First-principles data

Q: What does DFT (PBEsol) give for BaSrBi2Cu2S6 (space group #38)?
A: The unit cell volume is 543.1 Å³ and the number of formula units Z is 2.

Task: estimate the DFT (PBE) result for Zr5CN4 (space group R-3m).
Answer: unit cell volume (hexagonal axes) 370.1 Å³ and number of atoms in the cell 30

Task: estimate the MS2 result for GaAsTe2 (space group #166).
Answer: unit cell volume (hexagonal axes) 297.9 Å³ and number of formula units Z 3

Task: estimate the BEEF-vdW result for Hf4C2AsSe (space group #187).
Answer: unit cell volume (8 atoms) 127.8 Å³